Computed values

MgC2 (space group P-6m2) by DFT (r2SCAN) -> cell volume per atom 13.4 Å³ per atom
sodium lanthanum magnesium hydride NaLaMgH6 (space group P3, trigonal) by DFT (r2SCAN) -> cell volume per atom 11.1 Å³ per atom
strontium palladium gold silicide SrPdAuSi2 (space group I-4m2, tetragonal), (100) surface plane, film 8.7 angstroms in thickness by hybrid DFT (HSE06) -> work function Φ 3.94 eV
Li2PbGeS4 (space group I-42m, tetragonal), under uniaxial strain of +2.4% in the [001] direction by DFT (r2SCAN) -> frequency of the lowest Γ-point optical mode (negative values denote imaginary frequencies) 12.71 1/cm, relative permittivity εr (electronic contribution, averaged over directions) 6.648, long-wavelength refractive index n∞ averaged over polarisation directions 2.578, ne − no -0.027
lithium iron oxide LiFeO2 (space group R-3m, rhombohedral), temperature: 300 by Boltzmann equation in PET-OMat, on a structure that the potential relaxed and DFT didn't -> Tr(κL)/3 at 300 K (BTE, ML interatomic potential) 6.67 W/m-K, lattice contribution to the thermal conductivity at 300 K, maximum over all directions (Boltzmann transport, machine-learnt potential) 8.19 W/m-K, LTC in the most thermally resistive direction at 300 K from the phonon Boltzmann equation with MLIP force constants 3.64 W/m-K, MLIP-based Boltzmann-transport lattice thermal conductivity anisotropy (highest/lowest direction) at 300 K 2.25, isotropic average of κl at 300 K in the absence of isotopic disorder (MLFF-based Boltzmann transport calculation) 6.71 W/m-K, phonon ⟨Γ/ω⟩ at 300 K (MLIP, BTE) 5.05 %
Ti2Zn3Al3 (space group Pmmm) by r²SCAN+rVV10 -> shear modulus G 88 GPa, modulus of elasticity 212 GPa
zinc indium aluminum oxide ZnInAlO4 (space group Cmcm, orthorhombic), O vacancy, Wyckoff site 8g, x = 0.24, y = 0.51, z = 0.25, growth conditions minimizing the defect's E_form by r²SCAN with HSE06 band edges (remark: further charges may be stable) -> formation energy (EF = Eg/2) 1.29 eV
intermetallic Fe2AuAl (space group P4mm, tetragonal) by DFT (r2SCAN) -> worst-axis ρ0λ 16.3 ×10⁻¹⁶ Ω m², spin polarisation of the current 58 %
AgSe2O5 (space group C2/c) by r²SCAN+rVV10 -> valence-band separation Ev1 − Ev2 within the VBM spin channel 0.03 eV
a-SiO2–Al2O3–SrO (89 mol% SiO2, 4.7 mol% Al2O3, 6.3 mol% SrO) by r²SCAN+rVV10 (remark: a learned potential made the glass; this method failed its lab check; its conductivities tend to be low) -> κAF at 100 K 0.441 W/m-K, κAF at 150 K 0.616 W/m-K, κAF at 200 K 0.738 W/m-K, κAF at 250 K 0.828 W/m-K, κAF at 400 K 0.989 W/m-K, κAF at 500 K 1.05 W/m-K
monoclinic Ba2BiTaO6 by DFT (r2SCAN) -> crystal density 8.01 g/cm³, energy above the convex hull of competing phases 10 meV atom⁻¹, E_coh per atom 5.91 eV/atom
potassium thallium oxide KTlO2 (space group R-3m, rhombohedral), conduction electrons by HSE06 + SOC -> Seebeck coefficient at 600 K and a carrier concentration of 1e+18 cm⁻³ -440 μV K⁻¹, Seebeck coefficient at 600 K and a carrier concentration of 1e+19 cm⁻³ -247 μV K⁻¹, Seebeck coefficient at 600 K and a carrier concentration of 1e+20 cm⁻³ -90 μV K⁻¹
rhombohedral RbTmO2 (10-14) covered by cubic TiN (100), fit 2 by r²SCAN+rVV10 -> closest atomic contact across the interface 2.05 angstrom, interface dipole potential 2.08 eV
bismuth nickel oxide Bi2NiO6 (space group P4_2/mnm, tetragonal) by Boltzmann equation in r²SCAN+U (remark: without scattering by spins) -> ratio of maximum to minimum directional lattice thermal conductivity at 300 K from the Boltzmann transport equation with r2SCAN+U 1.05, lattice thermal conductivity along the least conductive direction at 300 K (BTE, r2SCAN+U) 10.69 W/m-K, average lattice thermal conductivity at 300 K from the Boltzmann transport equation with r2SCAN+U 10.86 W/m-K
Ta4Rh5Ir (space group P-1) by DFT (r2SCAN) -> interband imaginary permittivity ε″ at 0.5 eV 87, interband imaginary permittivity ε″ at 0.75 eV 59, interband imaginary permittivity ε″ at 1 eV 43, interband imaginary permittivity ε″ at 1.25 eV 36, interband imaginary permittivity ε″ at 1.5 eV 34, interband imaginary permittivity ε″ at 2 eV 29
Zr5Zn3 (space group P4/mmm) by DFT (r2SCAN) -> density of electronic states at εF 0.78 per eV per atom
rubidium neodymium oxide RbNdO2 (space group R-3m, rhombohedral) by DFT (r2SCAN) (remark: 4f levels left out) -> E_above_hull 0.0 meV atom⁻¹, crystal density 5.75 g/cm³
Ni4Pd3Cu (space group P4/mmm) by DFT (r2SCAN) -> formation energy from the elements 0.00 eV/atom
zirconium cobalt silicide Zr2Co12Si7 (space group P-6, hexagonal) by PBEsol+DMFT -> largest lasting magnetic moment of any d shell in the paramagnetic regime 0.231 μB, maximum equal-time d-shell moment 1.447 μB
Ba3B2Se6 (space group C2/m, monoclinic) by r²SCAN+rVV10 -> elastic modulus c46 -4.5 GPa
calcium ruthenium oxide CaRuO5 (space group P2_1/c, monoclinic) by DFT (r2SCAN) -> formation energy from the elements -1.39 eV/atom
eta-AuSn4 (space group Ccce), +3% uniaxial strain along [010], other dimensions held by DFT (r2SCAN) -> near-Fermi-level density of states (DOS, window half-width ≈ 0.2 eV) 0.427 states/eV per atom, uniaxial stress (+ tensile, − compressive) 2.317 GPa
Ca6N3IBr2 (space group P-3m1, trigonal) by r²SCAN shifted to the HSE06 gap -> zero-frequency electronic refractive index 2.14, electronic part of the relative permittivity (εel) 4.57, n(589 nm) 2.23, birefringence in the long-wavelength limit 0.037, Δn at 589 nm 0.040, Vd 16
CuAg2Zn (space group P4mm) by DFT (r2SCAN) -> principal EFG component Vzz at the Cu site 0.61 ×10²¹ V/m², EFG asymmetry (Cu) 0.00, Cu quadrupolar coupling constant CQ (absolute value) 3.23 MHz, highest Cu NQR frequency 1.62 MHz, principal EFG component Vzz at the Zn site 0.25 ×10²¹ V/m², EFG asymmetry (Zn) 0.00